Calculated properties

According to r2SCAN, Sr2H3I (P-3m1) has a vibrational entropy at 50 K of 24.6 J/(mol K), a vibrational entropy at 100 K of 63.0 J/(mol K), a vibrational entropy at 200 K of 113.4 J/(mol K), a vibrational entropy at 298 K of 150.0 J/(mol K), a vibrational entropy at 600 K of 231.6 J/(mol K) and a vibrational entropy at 1000 K of 301.2 J/(mol K). According to r2SCAN, Sr2Cu(BO3)2 (C2/m) has a vibrational entropy at 50 K of 15 J/(mol K), a vibrational entropy at 100 K of 58 J/(mol K), a vibrational entropy at 200 K of 143 J/(mol K), a vibrational entropy at 298 K of 211 J/(mol K), a vibrational entropy at 600 K of 362 J/(mol K) and a vibrational entropy at 1000 K of 490 J/(mol K). According to r2SCAN, Ga₂GeO₅ (No. 63) has a vibrational entropy at 50 K of 7.2 J/(mol K), a vibrational entropy at 100 K of 31.2 J/(mol K), a vibrational entropy at 200 K of 88.8 J/(mol K), a vibrational entropy at 298 K of 140.0 J/(mol K), a vibrational entropy at 600 K of 256.0 J/(mol K) and a vibrational entropy at 1000 K of 352.0 J/(mol K). According to r2SCAN+rVV10, CsSbS₂ (No. 14) has a vibrational entropy at 50 K of 38.4 J/(mol K), a vibrational entropy at 100 K of 80.0 J/(mol K), a vibrational entropy at 200 K of 136.0 J/(mol K), a vibrational entropy at 298 K of 172.8 J/(mol K), a vibrational entropy at 600 K of 240.4 J/(mol K) and a vibrational entropy at 1000 K of 291.2 J/(mol K).